Formula; Symmetry; Theory; Result
Sr2CoNbO6; No. 225; r2SCAN+U; "phonon cutoff frequency 847 cm⁻¹; mean phonon frequency 347 cm⁻¹; Debye temperature from the first moment of the phonon density of states 666 K; width of the widest forbidden frequency range between phonon bands 100 cm⁻¹; ZPVE 64.6 meV per atom; constant-volume specific heat capacity at 298 K 0.457 J/(g K)"
ZnAlVO4; No. 74; r2SCAN+U; "phonon cutoff frequency 739 cm⁻¹; zone-center wavenumber νLO of the highest longitudinal mode 738 cm⁻¹; mean phonon frequency 409 cm⁻¹; Debye temperature from the first moment of the phonon density of states 785 K; width of the widest forbidden frequency range between phonon bands 0 cm⁻¹; ZPVE 76.1 meV per atom"
AgMnCr4S8; F-43m; r2SCAN; "phonon cutoff frequency 385 cm⁻¹; mean phonon frequency 230 cm⁻¹; Debye temperature from the first moment of the phonon density of states 440 K; width of the widest forbidden frequency range between phonon bands 8 cm⁻¹; ZPVE 42.7 meV per atom; constant-volume specific heat capacity at 298 K 0.497 J/(g K)"
PdB2S4O16; P-1; r2SCAN+rVV10; "phonon cutoff frequency 1419 cm⁻¹; zone-center wavenumber νLO of the highest longitudinal mode 1417 cm⁻¹; mean phonon frequency 583 cm⁻¹; Debye temperature from the first moment of the phonon density of states 1118 K; width of the widest forbidden frequency range between phonon bands 166 cm⁻¹; ZPVE 108.4 meV per atom"